Computed values

MnW$_2$Se$_2$S$_4$ (Pc, No. 7) by r2SCAN+rVV10 => effective hole mass along the crystallographic c axis 1.1 m0, hole effective mass along b 1.8 m0